DFT results

| formula | symmetry | case | method | electron mass by G0W0, in the lightest direction [mₑ] | electron mass by G0W0, in the heaviest direction [mₑ] | assured density-of-states mass of the electrons by G0W0 [mₑ] | complexity factor of the electrons by G0W0 | assured complexity factor of the electrons by G0W0 |
|---|---|---|---|---|---|---|---|---|
| Cd5Te4Se | I-4 | start: r²SCAN, carriers: electrons | G0W0@r2SCAN | 0.11 | 0.11 | 0.10 | 0.9 | 0.9 |